First-principles data

According to PET-OMAD-S (machine-learned potential), SnGeSiN4 (space group Cm) has a unit cell volume of 292.3 Å³ and a number of atoms in the cell of 28.

According to SCAN+rVV10, SbH (space group P2_1/m) has a volume of the unit cell (Z = 2) of 82.48 Å³.

At the Tersoff (force field) level, zinc-blende Si0.5Ge0.5 (space group F-43m) shows a volume of the conventional unit cell of 170.2 Å³ and a number of atoms in the cell of 8.

At the PET-OMAD-S+D3(BJ) (machine-learned potential) level, GaAlN2 (space group Pmn21) shows a volume of the conventional unit cell (8 atoms) of 85.88 Å³.

At the MACE-MPA-0 (machine-learned potential) level, AgLi2PS4 (space group I-42m) shows a unit-cell volume (16 atoms) of 326.7 Å³.

According to rigid-ion Morse (force field), TiZr2Sr3O9 (space group Cmmm) has a volume of the unit cell of 408.3 Å³, a number of atoms in the cell of 30 and a volume per atom of 13.61 Å³.

At the GGA-PBEsol level, NbSn2ScO6 (space group Amm2) shows a cell volume of 274.3 Å³, a number of atoms in the cell of 20 and a volume per atom of 13.72 Å³.

At the GGA-PBE level, cubic Laves phase Ni2Sc shows a volume of the conventional unit cell (Z = 8) of 330.7 Å³ and a volume per atom of 13.78 Å³.

At the r2SCAN+U level, NbCrO4 (space group I4_1md) shows a unit-cell volume (24 atoms) of 261.6 Å³ and a volume per atom of 10.90 Å³.

At the GGA-PBEsol level, PbCu2S2Te (space group Imm2) shows a unit cell volume (12 atoms) of 274.3 Å³.

According to r2SCAN+rVV10, Cs2K2BeP2 (space group R-3m) has a conventional cell volume (hexagonal axes) of 754.3 Å³ and a number of formula units Z of 3.

According to r²SCAN, Ga2KH2Te (space group Cm) has a cell volume of 583.2 Å³ and a number of formula units Z of 4.

According to vdW-DF-C09, InZn8Y2Na (space group Pmm2) has a conventional cell volume of 216.4 Å³ and a number of atoms in the cell of 12.

According to r²SCAN, Zn6Hf6N (space group Fd-3m) has a volume of the unit cell (104 atoms) of 1686 Å³.

At the GGA-PBEsol level, Cu2SrO4 (space group I4_1/a) shows a cell volume of 332.1 Å³, a number of atoms in the cell of 28 and a volume per atom of 11.86 Å³.

At the r2SCANh level, Zr3SiO8 (space group I-42m) shows a cell volume (Z = 2) of 256.1 Å³ and a volume per atom of 10.67 Å³.

According to r²SCAN, CuGe64 (space group R-3m) has a unit cell volume (hexagonal axes, 195 atoms) of 4436 Å³.

According to r²SCAN, ZrCuAgAl (space group F-43m) has a cell volume V (16 atoms) of 264.3 Å³.

At the r²SCAN level, CaLaAgSeTe2 (space group Cmcm) shows a unit cell volume (24 atoms) of 711.8 Å³ and a volume per atom of 29.66 Å³.

According to HSE06, Ga3NiY3Si2 (space group P-62m) has a unit cell volume of 167.8 Å³ and a number of formula units Z of 1.

According to r2SCAN+rVV10, Nb9O25As (space group I-4) has a conventional cell volume (70 atoms) of 940.8 Å³.

According to r2SCANh, Ca2GeSiN4 (space group Cm) has a volume of the conventional unit cell of 209.3 Å³ and a number of formula units Z of 2.

According to WC, TaHfC2 (space group P4/mmm) has a unit-cell volume (Z = 1) of 46.38 Å³ and a volume per atom of 11.59 Å³.

According to r²SCAN, Ni12TaHf3 (space group P4/mmm) has a unit cell volume of 200.0 Å³, a number of formula units Z of 1 and a volume per atom of 12.50 Å³.